DFT results

[r²SCAN] Rh2UO6 (P-31m, no. 162): conventional cell volume (Z = 1) = 104.9 Å³
[HSE] ZnGaAlAs2S (Imm2): conventional cell volume (Z = 2) = 264.1 Å³
[TM] FrCu3S2 (P-3m1, no. 164): conventional cell volume = 159.0 Å³, number of atoms in the cell = 6, volume per atom = 26.50 Å³
[r²SCAN] YAu4Si2 (Cmmm, no. 65): conventional cell volume = 255.4 Å³, number of atoms in the cell = 14